At the rev-vdW-DF2 level, zinc dihydroxide (Zn(OH)₂) (No. 164) shows a magnetic moment per formula unit of 0.00 μB. At the revTPSS level, FeNi (R-3m) shows a total spin moment of 3.26 μB/formula unit. According to PBEsol, ZrTiMn4 (F-43m) has a magnetic moment of 2.38 μB per formula unit. According to PBE, HfV3N4 (Cmmm) (remark: doubtful; another spin order may be lower) has a magnetic moment per formula unit of 1.39 μB. According to LAK, Rh₃Hf (No. 221) has a magnetic moment per formula unit of 0.00 μB. According to r²SCAN+rVV10, Rh₂SiSe₅ (No. 12) has a magnetic moment of 0.00 μB per formula unit. According to r²SCAN+rVV10, Yb₂PbSe₄ (No. 62) has a total magnetic moment of 0.00 μB per formula unit. At the PBE level, Ni₃Fe₄ (No. 12) (remark: another spin order may be lower) shows a total magnetic moment of 12.11 μB/formula unit. At the PBE level, CoRhFe₂ (No. 63) (remark: another spin order may be lower) shows a total magnetic moment of 8.57 μB per formula unit. According to r²SCAN+rVV10, TaMn4Al3 (P4/mmm) (remark: another spin order may be lower) has a total spin moment per formula unit of 11.04 μB. At the r2SCAN level, CoSr₂SbO₆ (No. 12) shows a net magnetic moment of 0.00 μB per formula unit. According to r²SCAN+rVV10, Cd₃HgLi₈S₈ (No. 35) has a total spin moment per formula unit of 0.00 μB. According to HSE06, CoFe₇ (No. 139) has a total magnetic moment of 21.05 μB per formula unit. According to r²SCAN+rVV10, MnC₂N₂SeS (No. 8) (remark: not the ground state) has a net magnetic moment of 5.00 μB per formula unit. According to r²SCAN+rVV10, HfW2O8 (C2/c) has a total spin moment of 0.00 μB per formula unit. At the r²SCANh level, LaCN₂Cl (No. 11) shows a net moment of 0.00 μB/formula unit. At the r2SCAN level, WC-type vanadium(IV) carbide (remark: another spin order may be lower) shows a magnetic moment per formula unit of 0.81 μB. At the r²SCAN+rVV10 level, Pt₂LuK (No. 166) shows a total magnetic moment of 0.00 μB per formula unit. According to r2SCAN, monoclinic Mo₉O₂₆ (No. 13) has a magnetic moment of 0.00 μB/formula unit. According to PBE+U, MnZnFe4O8 (F-43m) has a total magnetic moment of 14.99 μB per formula unit. According to r2SCAN, Zn₄Sc₃Y (No. 123) has a magnetic moment of 0.00 μB per formula unit. According to r2SCAN, Hf6O11F2 (P-1) has a total spin moment per formula unit of 0.00 μB. According to r2SCAN, Tc₃Ti (No. 166) has a net moment per formula unit of 0.00 μB. At the r2SCAN level, Ni₄CoZr (No. 186) shows a magnetic moment per formula unit of 3.04 μB.